Simulation summary

Calculations on SrPd₂AsP₃ [Imm2] with r²SCAN yield a d_max from As to its first coordination shell of 2.512 Å.